Simulation summary

## V5S4 (#87)
r2SCAN+rVV10 results
E_form: -1.13 eV/atom

## Sr7Hf(BO3)6 (#148), valence-band holes
HSE06+SOC results
remark: The holes are so heavy that they may hop rather than move in bands, which the calculation assumes
thermoelectric power at 900 K and a carrier density of 1e+18 cm⁻³: 845 μV/K
thermoelectric power at 900 K and a carrier density of 1e+19 cm⁻³: 647 μV/K
thermoelectric power at 900 K and a carrier density of 1e+20 cm⁻³: 448 μV/K
thermoelectric power at 900 K and a carrier density of 1e+21 cm⁻³: 250 μV/K

## BaSrTe2 (#166), electrons in the conduction band
HSE06+SOC results
maximum S²σ/τ at 300 K: 10 ×10¹⁰ W/(m K² s)
maximum S²σ/τ at 600 K: 28 ×10¹⁰ W/(m K² s)
maximum S²σ/τ at 900 K: 50 ×10¹⁰ W/(m K² s)

## SnGe6Si (#156), at 1 GPa
r2SCAN results
average volume per atom: 23.6 Å³/atom

## HfGeTe (#129)
r2SCAN results
zz component of the Hf electric-field-gradient tensor in its principal axis system: 4.38 ×10²¹ V/m²
asymmetry parameter of the electric field gradient at Hf: 0.00
Hf NQCC (absolute value): 357 MHz
highest Hf NQR frequency: 76.5 MHz
zz component of the Ge electric-field-gradient tensor in its principal axis system: -16.7 ×10²¹ V/m²
asymmetry parameter of the electric field gradient at Ge: 0.00

## ZrFe4Zn (#216)
r2SCAN results
4d-projected local density of states at the Fermi level per eV per zirconium atom: 1.15
3d-projected local density of states at the Fermi level per eV per iron atom: 1.29
3d-projected local density of states at the Fermi level per eV per zinc atom: 0.041

## MgGeS3 (#148)
r2SCAN results
average volume per atom: 19.0 Å³/atom

## Mg4ZrZn5 (#123)
r2SCAN results
zz component of the Zr electric-field-gradient tensor in its principal axis system: 4.48 ×10²¹ V/m²
asymmetry parameter of the electric field gradient at Zr: 0.00
Zr NQCC (absolute value): 19.0 MHz
highest Zr NQR frequency: 5.71 MHz

## half-Heusler HfRhAs
r2SCAN results
remark: without LO-TO splitting
maximum zone-center phonon frequency (no LO-TO splitting): 211 cm-1

## CuAuGa (#40)
r2SCAN results
reflectivity at 450 nm: 60 %
reflectivity at 550 nm: 62 %
reflectivity at 633 nm: 70 %
reflectivity at 650 nm: 71 %

## lanthanum(III) oxide (#62), (1 0 0) face
r2SCAN results
γ_surf: 0.70 J/m²

## Hg2TcO2F4 (C2/m)
HSE06 results
maximum absolute local magnetic moment on Tc (atomic-sphere integration): 0.54 μB

## amorphous Si65Mg35 oxynitride with 56% N
r2SCAN results
remark: a learned potential made the glass
εs: 8.563

## Hf3Co2 (#71)
r2SCAN results
reflectivity at 450 nm: 56 %
reflectivity at 550 nm: 58 %
reflectivity at 633 nm: 59 %
reflectivity at 650 nm: 58 %

## Ti4AuInN2 (P-6m2)
r2SCAN results
interband ε2 at 0.5 eV: 42
interband ε2 at 0.75 eV: 56
interband ε2 at 1 eV: 37
interband ε2 at 1.25 eV: 30
interband ε2 at 1.5 eV: 32
interband ε2 at 2 eV: 20

## YSc5N6 (C2/m)
r2SCAN results
magnetic moment: 0.00 Bohr magnetons per atom

## RbFeO6I (#149), at 10 GPa
MACE-MPA-0 (machine-learned potential) results
average volume per atom: 14.0 Å³/atom

## Fe2NiPt (#47)
r2SCAN results
E_form: -0.22 eV/atom

## lanthanum vanadate (#14), vanadium-site vacancy
r2SCAN with HSE06 band edges results
ZPL position for hole capture by a center of charge -2: 2.77 eV
reorganization energy for hole capture by the q = -2 defect: 2.27 eV

## Te2Se (#186)
HSE06+SOC results
300 K conductivity-to-relaxation-time ratio (undoped): 0.00083 ×10¹⁸ per Ω m s
600 K conductivity-to-relaxation-time ratio (undoped): 0.14 ×10¹⁸ per Ω m s
900 K conductivity-to-relaxation-time ratio (undoped): 0.93 ×10¹⁸ per Ω m s

## LiCaYBr6 (#163), Li-site Mg, in the growth that favours it most
r2SCAN+rVV10 with HSE06 band edges results
remark: further charges may be stable
defect formation energy ΔHD,q (q = +1, EF = EV): -3.40 eV
defect formation energy ΔHD,q (q = 0, EF = EV): 0.91 eV
defect formation energy ΔHD,q (q = -1, EF = EV): 6.62 eV

## SrLaAuSe3 (#63)
r2SCAN+rVV10 shifted to the HSE06 gap results
calculated optical absorption onset relative to Eg: 0.09 eV
direct absorption edge (α = 10 μm⁻¹): 2.99 eV
direct-transition absorption coefficient α(589 nm): 0.52 per μm
ideal solar cell efficiency for a 0.5 μm thick absorber with direct absorption only: 18.5 %

## C6H8FeN4O3 (#2)
r2SCAN+rVV10 shifted to the HSE06 gap results
refractive index for 589 nm light polarised at an angle of 38° to the a-axis: 1.78
principal index of refraction at λ = 589 nm with vibration direction 50° from c: 1.99
principal index of refraction at λ = 589 nm with vibration direction 49° from c: 2.42

## FeCo2 (#12)
r2SCAN results
logarithmic volume derivative of the magnetic moment: 0.41
inverse volume compressibility: 199 GPa

## Li2C2N8·2H2O (P-1)
r2SCAN+rVV10 shifted to the HSE06 gap results
refractive index for 589 nm light polarised at an angle of 21° to the a-axis: 1.46
principal index of refraction at λ = 589 nm with vibration direction 42° from c: 1.80
refractive index at 589 nm in a direction 44° from the b axis: 1.87

## double-layer TiVS4
r2SCAN+rVV10 results
remark: this method failed a lab check: work of separation
work of adhesion: 0.346 J/m²

## WNi14Zn (#123)
r2SCAN results
DOS at the Fermi level (SOC included): 0.92 per eV per atom
E_coh (SOC): 4.58 eV/atom

## AgPdIO6 (#163)
r2SCAN shifted to the HSE06 gap results
calculated optical absorption onset relative to Eg: 0.17 eV
direct absorption edge (α = 10 μm⁻¹): 2.15 eV
direct-transition absorption coefficient α(589 nm): 0.00 per μm
ideal solar cell efficiency for a 0.5 μm thick absorber with direct absorption only: 18.4 %

## W2Pt4Ni3 (#12)
PET-OMat-S (machine-learned potential) results
remark: without LO-TO splitting
maximum zone-center phonon frequency (no LO-TO splitting): 222 cm-1

## TiSnO4 (I41md)
PBEsol results
remark: doubtful: two programs disagree under PBEsol
ε(0): 101.3

## CaAgCrF6 (#163)
r2SCAN+U results
elastic stiffness C11: 105 GPa
elastic stiffness C12: 70.2 GPa
elastic stiffness C13: 37.3 GPa
elastic stiffness C33: 37.1 GPa
elastic stiffness C44: 14.0 GPa
elastic stiffness C15: 3.8 GPa

## Mg6TiO8 (#225)
r2SCAN results
average volume per atom: 10.0 Å³/atom